At the r²SCAN linear response, mean field level, F6ReV in P4/mmm shows a Néel temperature in the mean-field approximation (linear response) of 618 K.
According to r²SCAN linear response, mean field, Li2O3Re in C2/m has a Néel temperature in the mean-field approximation (linear response) of 1266 K.
According to r²SCAN linear response, mean field, Rb2NiF5 in P4/mmm has a Néel temperature in the mean-field approximation (linear response) of 371 K.
At the r²SCAN+U linear response level, Rb2NiPdF6 in P4/mmm (transition: Néel) shows a Néel temperature in the mean-field approximation (linear response) of 636 K, a Curie-Weiss temperature from linear response of -578 K, an energy width of the spin-wave dispersion from a linear-response (LR) calculation of 237 meV and a linear-response magnon speed of 63.5 km/s.
When KVF3 (cubic perovskite, Pm-3m) is measured, the Curie-Weiss temperature is -220 K (magnetic susceptibility). At the r²SCAN+U linear response level, potassium vanadium trifluoride in R-3m (transition: Néel) shows a Néel temperature in the mean-field approximation (linear response) of 432 K and a Curie-Weiss temperature from linear response of -398 K.
According to r²SCAN+U linear response, FFe3NiO5 in P2_1 (transition: Néel) has a Néel temperature in the mean-field approximation (linear response) of 864 K, a Curie-Weiss temperature from linear response of -771 K, an energy width of the spin-wave dispersion from a linear-response (LR) calculation of 109 meV and a linear-response magnon speed of 30.6 km/s.
According to r²SCAN linear response, SCOC in I4/mmm has a Néel temperature in the mean-field approximation (linear response) of 406 K.
According to r²SCAN linear response, CuFeSeS in Cmm2 (transition: Néel) has a Néel temperature in the mean-field approximation (linear response) of 1852 K, a Curie-Weiss temperature from linear response of -2161 K, an energy width of the spin-wave dispersion from a linear-response (LR) calculation of 232 meV and a linear-response magnon speed of 92.6 km/s.
According to PBE+U linear response, mean field, dicalcium cuprate in Pmmm (transition: Néel) has a Néel temperature in the mean-field approximation (linear response) of 445 K.
At the PBE linear response, mean field level, LuVGe in I4/mmm (transition: Néel) shows a Néel temperature in the mean-field approximation (linear response) of 571 K.
According to r²SCAN linear response, mean field, BaFeNO in P3_1 has a Néel temperature in the mean-field approximation (linear response) of 2179 K.
According to r²SCAN linear response, mean field, FeMnO3 in Cc (transition: Néel) has a Néel temperature in the mean-field approximation (linear response) of 871 K.
According to PBE linear response, mean field, Fe2SiV in Fm-3m (transition: Néel) has a Néel temperature in the mean-field approximation (linear response) of 213 K.
According to r²SCAN linear response, Co2O10Sr7 in Immm (transition: Néel) has a Néel temperature in the mean-field approximation (linear response) of 628 K, a Curie-Weiss temperature from linear response of -565 K, an energy width of the spin-wave dispersion from a linear-response (LR) calculation of 100 meV and a linear-response magnon speed of 51.9 km/s.
According to r²SCAN linear response, AgMnNaTe2 in Fdd2 (transition: Néel) has a Néel temperature in the mean-field approximation (linear response) of 256 K, a Curie-Weiss temperature from linear response of -248 K, an energy width of the spin-wave dispersion from a linear-response (LR) calculation of 28 meV and a linear-response magnon speed of 12.9 km/s.
At the r²SCAN linear response, mean field level, Ca2CrO6Os in P2_1/m shows a Néel temperature in the mean-field approximation (linear response) of 500 K.
According to the spins' linear response (PBE+U, then mean field), KSr2GdTe4 in I4/mmm (transition: Néel) has a Néel temperature in the mean-field approximation (linear response) of 15 K and a Curie-Weiss temperature from linear response of -16 K.